Calculated properties

CeRhIn5 (P4/mmm, tetragonal) by BEEF-vdW (remark: in its own antiferromagnetic order) => total spin moment per formula unit 0.00 μB
Na2CuFeO4 (P21/m, monoclinic) by r2SCAN+U => net magnetic moment 0.00 μB per formula unit
SrMg5Sn2 (Immm, orthorhombic) by r2SCAN meta-GGA => total spin moment 0.00 μB/formula unit
ReOsSi2P (Pbcn) by r2SCAN meta-GGA => magnetic moment per formula unit 0.00 μB
Ga16AsN15 (P3m1, trigonal) by r2SCANh => net moment per formula unit 0.00 μB
GdC2 (C2/c, monoclinic) by HSE06 hybrid DFT (remark: another spin order may be lower) => total magnetic moment 7.03 μB/formula unit
MgAl4HfN6 (Cm, monoclinic) by r2SCAN meta-GGA => total spin moment 0.00 μB/formula unit
FePtPd3Ni3 (P-4m2, tetragonal) by DFT-LDA (remark: another spin order may be lower) => total spin moment 6.30 μB/formula unit
LuSb3O9 (P21/m) by r2SCAN meta-GGA => net magnetic moment 0.00 μB/formula unit
HgMnTe2 (Pmmm, orthorhombic) by DFT (PBE) => total magnetic moment 0.00 μB/formula unit
GaIrO4 (Cmmm, orthorhombic) by r2SCAN meta-GGA => total magnetic moment 0.00 μB/formula unit
Eu2CuO4 (I4/mmm) by r2SCAN meta-GGA => net moment 0.00 μB per formula unit
TiMnB (Pnma, orthorhombic) by r2SCAN meta-GGA => magnetic moment per formula unit 0.00 μB
Li2CuPa2S6 (C2/m, monoclinic) by r2SCAN meta-GGA => magnetic moment 0.00 μB per formula unit
ZrRu2O5 (Pmn21) by r2SCAN meta-GGA => total magnetic moment per formula unit 0.00 μB
Pb2TiMnO6 (P4/mmm, tetragonal) by HSE06 hybrid DFT (remark: another spin order may be lower) => net magnetic moment 3.04 μB per formula unit